DFT results

Crystal, Space group, Case, Functional, "Mean relative phonon linewidth at 300 K (BTE, machine-learning potential) [%]"
CuTl₂AsO₄, P2₁/c, temperature: 300, "Boltzmann equation in PET-MAD, on a structure that the potential relaxed and DFT didn't", 10.46